Calculated properties

When Zn2Al2SnAs4Se (space group I-4m2) is calculated with r²SCAN, the shear modulus is 35 GPa and the Young's modulus is 89 GPa. We ran r²SCAN on NaCaLuH6 (space group P-6) and found that its shear modulus is 40.7 GPa, its Young's modulus is 96.9 GPa, its Poisson ratio is 0.19, its density is 4.19 g/cm³, its hydrostatic bulk modulus is 51.9 GPa and its universal anisotropy index is 0.13.